| compound | symmetry | case | method | remark | result | lab value |
|---|---|---|---|---|---|---|
| InSCl | P21/c | - | HSE06 | - | calculated layer band gap 4.03 eV | - |
| LaMnNi4 | P-6m2 | - | r2SCAN | - | formation energy -0.2 eV/atom | LaMnNi4 (P6/mmm): formation enthalpy = -0.231 eV/atom (298 K, aluminum solution calorimetry) |
| VB2O4 | C2/c | - | r²SCAN+U | - | largest spin moment within a sphere 2.18 μB | - |
| La4SiO8 | Pnma | for T = 300 K | r2SCAN | - | cubic forces at classical thermal displacements percent of harmonic 15; four phonon percent of heat carrying phonons scattering 8; tunnelling percent of conductivity 22 | - |
| AgCuZnSiTe4 | I-4 | - | HSE06 | - | calculated least direct gap 0.95 eV | - |
| meyerhofferite (CaB3O3(OH)5·H2O) | - | - | r²SCAN+rVV10 | - | field gradient Vzz (Ca) -1.02 ×10²¹ V/m²; field gradient's asymmetry (Ca) 0.49; quadrupole coupling size (Ca) 1.01 MHz; highest NQR line (Ca) 0.211 MHz | - |
| vacancy-ordered double perovskite cesium hexachlorotungstate(IV) | Fm-3m | - | r²SCAN+U+rVV10 | - | energy above hull 0.0 meV/atom; density 4.14 g/cm³ | - |
| SrSbAs2 | C2/m | - | rev-vdW-DF2 | doubtful: the gap is so narrow that the bands may be crossed or inverted | calculated band gap 0.1 eV | - |
| Ag2CoSnS4 | I-4 | temperature: 300 | Boltzmann equation in r²SCAN+rVV10 | without scattering by spins | mean lattice thermal conductivity at 300 K by the Boltzmann equation in r2SCAN 0.89 W/(m K); lattice thermal conductivity in its worst direction at 300 K by the Boltzmann equation in r2SCAN 0.81 W/(m K); ratio of the best direction's lattice thermal conductivity to the worst's at 300 K by the Boltzmann equation in r2SCAN 1.14 | - |
| Na3NdSc2Te6 | C2/m | Mg-on-Sc substitution (Mg_{Sc}), in the growth regime where the defect forms most readily | r²SCAN+rVV10 with HSE06 band edges | - | formation energy with Fermi level in mid gap -0.09 eV | - |
| Mn3Cr2Ti(PO4)6 | P1 | - | r²SCAN+U | - | distance to the next valence band of its spin 0.06 eV; distance to the valence top of the other spin 1.58 eV | - |
| PdCu3Al4 | P4/mmm | - | r2SCAN | - | interband ε2 (3 eV) 13; interband ε2 (5 eV) 5.5 | - |
| AgMg2InSe4 | I-42m | conduction-band electrons | HSE06 + SOC | - | Seebeck coefficient at 300 K (doping 1e+18 per cm³) -272 μV/K; Seebeck coefficient at 300 K (doping 1e+19 per cm³) -106 μV/K; Seebeck coefficient at 300 K (doping 1e+20 per cm³) -28 μV/K | - |
| ZnIn2Te3S | P1 | - | r²SCAN+rVV10 | - | hole mass (at 20° from [1−10]) 0.27 m_e; hole mass (at 19° from c) 0.66 m_e; hole mass (at 26° from [11−1]) 2.4 m_e | - |
| BaAlBrCl4 | C2/m | - | r²SCAN+rVV10 | - | nearest neighbours (Al–Cl) 2.12 Å; nearest neighbours (Ba–Br) 3.09 Å | - |
| KNa2LiRh2O6 | C2/m | - | r2SCAN | - | nearest neighbours (Rh–O) 1.95 Å; nearest neighbours (Li–O) 2.01 Å; nearest neighbours (Na–O) 2.33 Å; nearest neighbours (K–O) 2.52 Å | - |
| Zr3TaS8 | R-3m | - | r²SCAN+rVV10 | - | mean Bader charge (Zr) 2.13 e; mean Bader charge (Ta) 2.13 e; mean Bader charge (S) -1.07 e | - |
| ErAgSi | P-62m | positive charge carriers (holes) | r²SCAN + SOC | The undoped crystal's own electrons and holes change the coefficient by 10 μV/K or more up to 10²¹ per cm³ at 300 K, up to 10²¹ at 600 K and up to 10²¹ at 900 K, and the second set's often at heavier doping and lower temperature too. Those values, of which some even have their sign reversed, hang on the overlap, and on giving electrons and holes the same relaxation time. r2SCAN can close a real gap. In the DFT code and without spin-orbit coupling, HSE06 gives these bands no gap | Seebeck coefficient at 900 K (doping 1e+18 per cm³) -7 μV/K; Seebeck coefficient at 900 K (doping 1e+19 per cm³) -6 μV/K; Seebeck coefficient at 900 K (doping 1e+20 per cm³) -1 μV/K; Seebeck coefficient at 900 K (doping 1e+21 per cm³) 50 μV/K | - |
| ScMg3 | Pm-3m | - | r2SCAN | - | nearest neighbours (Sc–Mg) 3.19 Å | - |
| Pb2Hf2ZrO8 | C2/m | at 5 GPa | WC | doubtful | mean electron effective mass 1.11 m_e | - |
| Cd3S2Te | Cm | (001) biaxial strain, ε = +3% | r2SCAN | - | mean electron effective mass 0.12 m_e | - |
| BaCuP | P213 | - | r2SCAN | - | mean Bader charge (Ba) 1.25 e; mean Bader charge (Cu) 0.01 e; mean Bader charge (P) -1.27 e | - |
| TiTe | I41md | - | r2SCAN | - | formation energy -0.7 eV/atom | - |
| V2MoTe2Se4 | P3m1 | - | r²SCAN+rVV10 | - | magnetisation 0.00 T; spin polarisation at Fermi level -3 % | - |
| AgIn7Ge7O24(SO4) | P1 | (012) facet | r2SCAN | perhaps lowered by a distortion | surface energy 1.1 J/m2 | - |
| MgFeP2O7 | P-1 | - | r²SCAN+U | - | mean field temperature 15 K; Curie Weiss temperature 0.72 K; magnon bandwidth 3.0 meV; fastest magnon speed 0.68 km/s; slowest magnon speed 0.07 km/s | - |
| Y8P3Te4Se | R-3m | Lu-on-Y substitution (Lu_{Y}) (next to 3 P and 3 Te), site fraction 1/16 | PBEsol | - | density of states within about 0.4 eV of the Fermi level 0.361 states/eV per atom | - |
| berlinite (aluminum orthophosphate) | - | Li in an interstitial position (Li_{i}), in the growth regime where the defect forms most readily | r²SCAN with HSE06 band edges | further charges may be stable | formation energy with Fermi level in mid gap 0.36 eV | - |
| Rb4La3CeO8 | R-3m | - | r²SCAN+U | - | nearest neighbours (Ce–O) 2.44 Å; nearest neighbours (La–O) 2.46 Å; nearest neighbours (Rb–O) 2.98 Å | - |
| Rb2CaNp3O12 | C2/m | - | r²SCAN+U | - | magnetisation 0.034 T | - |
| NaAuH3 | P-1 | - | r²SCAN+rVV10 | - | volume 13 Å³/atom | - |
| Ca3LaAs3 | P213 | - | r²SCAN+rVV10 | - | bulk modulus 53 GPa | - |